Q: What does DFT (r2SCAN) give for Heusler Ru2NbGa (Fm-3m)?
A: The cell volume (16 atoms) is 233.4 Å³ and the volume per atom is 14.59 Å³.

Task: estimate the rev-vdW-DF2 result for Sn₃Te₂S₂ (C2/m).
Answer: cell volume 426.4 Å³, number of atoms in the cell 14 and volume per atom 30.46 Å³

Q: What does r2SCAN+rVV10 give for Pd₂NpSb (P6₃/mmc)?
A: The cell volume is 166.1 Å³ and the number of atoms in the cell is 8.

Task: estimate the SevenNet-0 (machine-learned potential) result for HfVS4 (P-4m2) (remark: doubtful).
Answer: cell volume (Z = 1) 107.2 Å³ and volume per atom 17.86 Å³

Q: What does DFT (PBEsol) give for Ba₃O₂Se (P3̄m1)?
A: The cell volume (Z = 1) is 150.3 Å³ and the volume per atom is 25.06 Å³.

Task: estimate the DFT (r2SCAN) result for LaSr₂Si (P4/nmm).
Answer: cell volume 359.4 Å³ and number of formula units Z 2

Task: estimate the r2SCAN+rVV10 result for La₂RbI₅ (I4/mcm).
Answer: cell volume (32 atoms) 1215 Å³

Q: What does DFT (r2SCAN) give for SnIrBaF (P4/nmm)?
A: The cell volume (8 atoms) is 184.6 Å³.